In2GaSb3 (Cm) was studied in r2SCAN meta-GGA, where its lattice parameter a equals 7.860 Å, its b equals 13.60 Å and its lattice parameter c equals 4.535 Å.

Within PBEsol+DMFT at 600 K with a fixed double counting, FeCoSi (C2/m) (double counting: fixed, bands: pbesol, kelvin: 600) is found to have a magnetic-ion contribution to the states at the poorer edge of the DMFT gap (0 if there is no gap or a wide band sets it) of 0.00 %.

Within PET-OMat-S (machine-learned potential), Li6P2Te3Se5 (P1) is found to have an enthalpy of formation of -0.7 eV atom⁻¹.

Ni5Pt3 (P4/mmm) was studied in DFT (PBEsol), where its current-weighted carrier mean free path ℓ (300 K) equals 29 nm and its conductivity spin polarization (σ_maj − σ_min)/(σ_maj + σ_min) equals 73 %.